Calculations on amorphous 30.2Ga$_2$O$_3$-28.6Bi$_2$O$_3$-41.3TeO$_2$ (mol%) with r2SCAN+rVV10 (remark: a learned potential made the glass) yield a vibrational specific heat (harmonic, T = 500 K) of 0.369 J/(g K) and a vibrational specific heat (harmonic, T = 600 K) of 0.380 J/(g K).
With r2SCAN meta-GGA, we obtain for Cr3N2 [C2/m] a Bader volume averaged over Cr sites of 9.5 Å³ and a Bader volume averaged over N sites of 9.9 Å³.
Calculations on tin replacing bismuth (SnBi) in Bi$_{12}$TiO$_{20}$ [I23] with HSE06 hybrid DFT yield a charge-state transition level (-/+) referenced to the VBM of 2.15 eV and a charge-state transition level (-/+) under the CBM of 1.38 eV.
With r2SCAN+rVV10 with HSE06 band edges, we obtain for Fm-3m TiN(100) on Fm-3m LiF(100), fit 2 (remark: this method failed a lab check: a barrier's change between two metals on one substrate) an n-SBH of 4.65 eV and a p-SBH of 7.20 eV.
With r2SCAN meta-GGA, we obtain for HfNiAl [P$\bar{6}$2m] a magnetic moment per atom of 0.00 μB/atom.
With r2SCAN+rVV10, we obtain for the zircon-type HfSiO$_4$(110)/hexagonal WC(10$\bar{1}$1) interface (remark: an idealized interface; this method failed its lab check) an inverse interfacial capacitance density at fixed ionic positions of -0.5 m²/F and a clamped-ion equivalent oxide thickness change ΔEOT of -0.2 Å.
With HSE06 with spin–orbit coupling, we obtain for electron transport in AgGa$_5$Se$_4$S$_4$ [P$\bar{4}$2m] a thermopower at 900 K for a doping level of 1e+18 cm⁻³ of -467 uV/K, a thermopower at 900 K for a doping level of 1e+19 cm⁻³ of -277 uV/K and a thermopower at 900 K for a doping level of 1e+20 cm⁻³ of -145 uV/K.
With r2SCAN meta-GGA, we obtain for MgCr$_6$P$_4$ [P$\bar{6}$m2] a magnetic moment per atom of 0.00 μB/atom.
With r2SCAN meta-GGA, we obtain for Na$_2$CeYS$_4$ [P2/m] an effective mass of holes in the b direction of 14 m₀.
With r2SCAN meta-GGA, we obtain for Mg$_2$Cd$_3$Te$_5$ [I$\bar{4}$m2] (+1.6% uniaxial strain along [100]) a lowest optical-branch frequency at the BZ center (negative for an imaginary mode) of 30.65 1/cm, an average high-frequency dielectric constant of 6.325 and a polarization-averaged long-wavelength refractive index of 2.515.
With r2SCAN meta-GGA, we obtain for MnPF [P$\bar{1}$] (at 300 K) a lattice thermal conductivity of 4.7 W/mK, a k$_L$ (no isotope scattering) of 4.7 W/mK, a phonon thermal conductivity κ$_{ph}$ in grains of size 100 nm of 3.3 W/mK, a lattice thermal diffusivity of 2.0 mm²/s, a C$_V$ of 2.31 MJ/(m³ K) and a heat-capacity-weighted anharmonic linewidth-to-frequency ratio in percent of 3.8.
Calculations on a vacant oxygen site (VO) in LaBiO$_4$ [C2/c] (site 8f at 0.16 0.29 0.66, in equilibrium with the phases into which the crystal would decompose) with r2SCAN with HSE06 band edges (remark: further charges may be stable) yield a defect formation energy of the +2 charge state for E$_F$ at the valence band edge of -1.75 eV, a defect formation energy of the +1 charge state for E$_F$ at the valence band edge of -0.47 eV and a defect formation energy of the 0 charge state for E$_F$ at the valence band edge of 0.92 eV.